First-principles data

| Crystal | Space group | Case | Method | V/N [Å³ per atom] |
|---|---|---|---|---|
| Cs2MoO2S2 | C2/c | -1.2% biaxial strain in the (001) plane | vdW-DF | 29.3 |